[r2SCAN] YSc5Ag4 in P4/mmm, no. 123: net moment = 0.00 μB/atom
[r2SCAN+rVV10 shifted to the HSE06 gap] Sr2AuP in P21/m, no. 11: calculated onset above band gap = 0.20 eV, onset of direct absorption at 10 per μm = 1.69 eV, direct absorption at 589 nm = 27 per μm, efficiency of an ideal solar cell 0.5 μm thick by direct absorption = 28.2 %
[r2SCAN] Mn3Pt in P-4m2, (111) surface, ending in Mn3Pt over Mn3Pt: moment within spheres of topmost atoms (Mn) = 4.08 μB
[r2SCAN] Cu3SeS in P63mc, no. 186: mean Bader charge (Cu) = 0.51 e, mean Bader charge (Se) = -0.72 e, mean Bader charge (S) = -0.82 e
[r2SCAN] SrLa3Al8 in P3m1, no. 156: unscreened plasma energy of free electrons = 3.17 eV, least unscreened plasma energy over polarisations = 3.11 eV, lowest plasmon = 12.89 eV, plasmonic quality −ε1/ε2 at 633 nm = 0.15, sunlight absorbed by an opaque piece = 36 %, daylight through a 10 nm film = 17 %
[r2SCAN with spin–orbit coupling] VFeCoBe in F-43m, no. 216: valence split off energy = 0.051 eV, valence spin splitting = 0.00 meV, conduction spin splitting = 0.00 meV
[SCAN] ThCr2Si2-type LaPd2As2, lattice parameters set to CaPd2As2 values: calculated band gap = 0.00 eV; vs experiment: unstrained LaPd2As2 (ThCr2Si2 type, collapsed tetragonal, I4/mmm): band gap 0 eV (a metal, no gap)
[r2SCAN with spin–orbit coupling] HgAl2Te4 in I-4, no. 82, holes: highest power factor over relaxation time (with a coefficient of at least 100 microvolt per K, 300 K) = 7.0 ×10¹⁰ W/(m K² s)
[HSE06] TiNb2Ni2Ru in I4/mmm, no. 139: energy of formation = -0.29 eV/atom
[PBEsol] AuAg8 in I4/mmm, no. 139, (110) surface plane, 6.1 Å thick film: work function = 4.43 eV
[r2SCAN] CaAlTaO5 in C2/c: elastic constant (C46) = 15.7 GPa
[r2SCAN] BaMnO4 (barium manganate(VI)) in Pnma, no. 62, (001) surface plane: work function = 5.48 eV
[r2SCAN+rVV10] Al3Te3I in Pnma, no. 62: bulk modulus = 17 GPa
[r2SCAN] ScNbCo2 in P4/mmm, no. 123: volume = 15.2 Å³/atom
[HSE06] CuCoP2O7 in P1, no. 1: calculated band gap = 3.14 eV
[PET-MAD-S 1.6 (machine-learned potential)] W4Mo2C3Si3 in P3m1, no. 156: volume = 12.5 Å³/atom
[r2SCAN+rVV10] I-42d SiO2(100) on P63/mmc MoSe2(0001), fit 2: shortest distance across = 2.54 Å
[r2SCAN with HSE06 band edges] Na5Hf2F13 in C2/m, no. 12, Mg_Na, 4i site at (0.16, 0, 0.43), under the growth conditions most favorable for the defect (remark: further charges may be stable): formation energy with Fermi level in mid gap = -1.52 eV
[r2SCAN and r2SCAN+rVV10] CsAl(NH2)4 in P4/n: highest polar longitudinal frequency = 3559 cm-1
[optB88-vdW] Zn2Al7 in P-31m, no. 162: calculated band gap = 0.00 eV
[HSE06] K2NdYS4 in P2/m, no. 10 (remark: 4f levels left out): calculated band gap = 3.16 eV
[r2SCAN] Sc3CuGa2 in P4/mmm, no. 123: unscreened plasma energy of free electrons = 3.46 eV, least unscreened plasma energy over polarisations = 3.04 eV, lowest plasmon = 13.95 eV, sunlight absorbed by an opaque piece = 46 %, daylight through a 10 nm film = 22 %, width of hyperbolic range = 0.00 eV
[OFR2] Hf2Au3Zn in P4mm: energy of formation = -0.41 eV/atom
[r2SCAN+rVV10] Cmcm YGe(111) on R-3m Pt2Te3(0001): work of separation = 0.89 J/m², shortest distance across = 2.70 Å, contact potential = -0.90 eV